## Sc₂GeCl₂ in R3̄m, #166
HSE06+D3(BJ) results
remark: doubtful
calculated smallest direct gap: 1.025 eV

## LuGeTe4 in Cmc21, at 1.5 GPa
vdW-DF-cx results
density of states within about 0.4 eV of the Fermi level: 0.404 states/eV per atom

## Cu₃W₂O₉ in Pnma, #62, temperature: 300
Boltzmann equation in r2SCAN+U results
mean width of the phonons, as a share of their frequency, in r2SCAN+U at 300 K: 15.3 %

## RbNa(SH)2 in I4/m
r2SCAN results
mean electron mass: 0.38 m_e

## Sc₃AuGa₂ in P4/mmm, #123
r2SCAN results
states at Fermi level with spin-orbit coupling: 0.56 per eV per atom

## BaVRuH₆ in Cc, #9
r2SCANh results
largest atomic moment: 1.87 μB
magnetisation: 0.00 T
lead of parallel spins over the best other order: -31 meV per magnetic atom

## h-boron nitride in P6₃/mmc, #194, aluminum–nitrogen complex (Al(B)–N(B))
HSE06 results
binding energy (positive if they attract) (Al_B(0) + N_B(+1) → Al_B–N_B(+1)): 0.53 eV
binding energy (positive if they attract) (Al_B(0) + N_B(0) → Al_B–N_B(0)): 0.26 eV

## CrBON in Pmc21
r2SCAN results
calculated least direct gap slope with log volume: -0.65 eV
log moment slope with log volume: 1.02
hydrostatic bulk modulus: 179 GPa

## Pb3SnTe4 in P4/mmm
r2SCAN results
r2SCAN gap without the coupling: 0.54 eV

## AgScHfS4 in Imma
r2SCAN results
elastic constant (C44): 34.1 GPa
elastic constant (C55): 36.1 GPa
elastic constant (C66): 17.3 GPa

## Sc₅Ru₄Ge in P4/mmm, #123
r2SCAN results
electrons per atom (filled shells, Ge 4p): 3.1
band centre from the Fermi level (filled shells, Ge 4p): -2.93 eV

## Hf₂GaAl in Amm2, #38
r2SCAN results
shear modulus: 75.2 GPa
Young's modulus: 189 GPa
Poisson ratio: 0.25
density: 10.2 g/cm³
hydrostatic bulk modulus: 127 GPa
universal anisotropy index: 1.4

## BaSrSc4In2Ga2 in Amm2
r2SCAN results
lowest optical phonon at the zone centre (negative if imaginary): 61.20 cm⁻¹

## Pb₃MoO₆ in R3̄, #148
PET-OMat-S (machine-learned potential) results
volume: 17.0 Å³/atom

## AsSe₂ in C2, #5
r2SCAN results
energy of formation: -0.10 eV/atom

## Na₃Tm₂InSe₆ in C2/m, #12, magnesium substitutional on thulium (Mg(Tm)), growth conditions giving the lowest defect formation energy
r2SCAN+rVV10 with HSE06 band edges results
remark: further charges may be stable
formation energy with Fermi level in mid gap: -0.17 eV

## CsNaBa₂Cl₆ in R3, #146
r2SCAN+rVV10 results
mean Bader charge (Cs): 0.86 e
mean Bader charge (Na): 0.90 e
mean Bader charge (Ba): 1.61 e
mean Bader charge (Cl): -0.83 e

## CuPN₂ in I4̄2d, #122
the RPA on formation and cohesion (on r2SCAN's orbitals) results
formation energy by the RPA: -0.21 eV per atom
cohesive energy by the RPA: 4.24 eV per atom

## Tl₃Mn₂SnBr₉ in P3̄m1, #164
r2SCAN+U+rVV10 results
energy above hull: 81 meV/atom
density: 5.35 g/cm³
formation energy with spin-orbit coupling: -0.948 eV/atom

## BaSrCuO₃ in Imm2, #44
r2SCAN results
energy above hull: 27 meV/atom
cohesive energy: 4.93 eV/atom
density: 5.89 g/cm³

## Fm-3m Rb2O(111) on Fm-3m RbH(100), fit 2
r2SCAN+rVV10 with HSE06 band edges results
valence offset (film less substrate): 0.917 eV
conduction offset (film less substrate): -0.238 eV

## Sn₅GeSi₄ in Cm, #8
PBEsol results
volume: 27.0 Å³/atom

## ScMgCo in I4mm
r2SCAN results
site moments (Sc): -0.31 μB
site moments (Mg): -0.06 μB
site moments (Co): 1.28 μB

## TiSn3O8 in Immm, (011) surface, ending in 2 O over TiSn and, on the other side, ending in 2 O over 2 Sn
r2SCAN results
mean surface energy: 1.31 J/m²
mean tensile surface stress averaged over directions: 1.3 N/m